First-principles data

r2SCAN predicts that Y2Ir2Al (Immm, no. 71) has an ε2^inter(0.5 eV) of 60, an ε2^inter(0.75 eV) of 45, an ε2^inter(1 eV) of 26, an ε2^inter(1.25 eV) of 20, an ε2^inter(1.5 eV) of 19 and an ε2^inter(2 eV) of 11. r2SCAN predicts that Y2AuSi (Amm2, no. 38) has an ε2^inter(0.5 eV) of 27, an ε2^inter(0.75 eV) of 22, an ε2^inter(1 eV) of 24, an ε2^inter(1.25 eV) of 16, an ε2^inter(1.5 eV) of 23 and an ε2^inter(2 eV) of 19. r2SCAN gives BaMgCuAs2 (I-4m2) an ε2^inter(3 eV) of 7.8 and an ε2^inter(5 eV) of 10. r2SCAN gives MgAu6Sb (P4/mmm, no. 123) an ε2^inter(0.5 eV) of 72, an ε2^inter(0.75 eV) of 54, an ε2^inter(1 eV) of 51, an ε2^inter(1.25 eV) of 44, an ε2^inter(1.5 eV) of 31 and an ε2^inter(2 eV) of 15.